Simulation summary

With r2SCAN, we obtain for LiAsTeO₆ (R3, rhombohedral) a volume of the unit cell (hexagonal axes) of 267.8 Å³ and a number of atoms in the cell of 27. Calculations on AgAlS₂ (P6₃/mmc, hexagonal) with PBEsol yield a volume of the unit cell of 154.2 Å³ and a number of formula units Z of 2. With LDA, we obtain for wurtzite HgSe (P6₃mc, hexagonal) a volume of the unit cell (Z = 2) of 112.7 Å³ and a volume per atom of 28.19 Å³. With r2SCAN+rVV10, we obtain for Li₂Ba₆Cd₂S₉ (P3̄m1, trigonal) a volume of the unit cell (Z = 1) of 534.9 Å³. Calculations on CaNiH3 (Pm-3m) with SevenNet-l3i5 (machine-learned potential) yield a volume of the unit cell (5 atoms) of 43.89 Å³. Calculations on Bi2O2Se (I4/mmm) with r2SCAN+D4 yield a volume of the unit cell of 183.9 Å³, a number of atoms in the cell of 10 and a volume per atom of 18.39 Å³. With r2SCAN, we obtain for Ti₅CN₄ (I4/mmm, tetragonal) a volume of the unit cell (20 atoms) of 192.0 Å³ and a volume per atom of 9.598 Å³. With r2SCAN, we obtain for Sr₅Ir₄As₄Br₂F₄ (I4/mmm, tetragonal) a volume of the unit cell (Z = 2) of 757.3 Å³ and a volume per atom of 19.93 Å³.